First-principles data

Q: What does PET-MAD-S 1.6 (machine-learned potential) give for Ga (Pm-3n)?
A: The cell volume V is 147.4 Å³ and the number of atoms in the cell is 8.

Task: estimate the HSE06 result for BeBr2 (Ibam).
Answer: cell volume V (12 atoms) 423.4 Å³

Q: What does HSE06 give for CuAuI₄ (C2/c)?
A: The cell volume V is 981.8 Å³ and the number of formula units Z is 4.

Q: What does WC give for BaCdO₂ (P3₁21)?
A: The cell volume V (12 atoms) is 232.9 Å³ and the volume per atom is 19.41 Å³.

Task: estimate the r2SCAN+D3(BJ) result for SiGe₅P₆ (Cm).
Answer: cell volume V 514.8 Å³, number of formula units Z 2 and volume per atom 21.45 Å³

Q: What does r2SCAN give for Mg4AgAu15 (P4/mmm)?
A: The cell volume V is 346.4 Å³ and the number of formula units Z is 1.

Task: estimate the r2SCAN result for Ca₂AgBiTe₄ (P2/m).
Answer: cell volume V 252.5 Å³ and number of formula units Z 1

Q: What does HSE06 give for Ag₂In (Cmcm)?
A: The cell volume V is 230.9 Å³ and the number of atoms in the cell is 12.

Task: estimate the PBE+D3(BJ) result for Bi₂Br₃I₃ (Cm).
Answer: cell volume V (16 atoms) 630.2 Å³ and volume per atom 39.38 Å³

Task: estimate the r2SCAN result for Cu₈Si (I4/mmm).
Answer: cell volume V 207.3 Å³ and number of formula units Z 2

Q: What does r2SCAN+U give for Ti₇O₉ (C2/m)?
A: The cell volume V is 685.4 Å³ and the number of atoms in the cell is 64.

Task: estimate the MACE-MPA-0 (machine-learned potential) result for RuCo₂NiSi₈ (Pmmm).
Answer: cell volume V 163.2 Å³ and number of atoms in the cell 12

Task: estimate the optB86b-vdW result for CsNa8Br (P4mm).
Answer: cell volume V (10 atoms) 380.9 Å³

Q: What does PET-OMat-S (machine-learned potential) give for GeSi₇C₈ (P3m1)?
A: The cell volume V (16 atoms) is 171.1 Å³.

Q: What does r2SCAN+rVV10 give for PdMoS₄ (Imma)?
A: The cell volume V (Z = 4) is 466.5 Å³.

Task: estimate the LDA result for Hg₃Zn₄Se₇ (I-4m2).
Answer: cell volume V (28 atoms) 674.7 Å³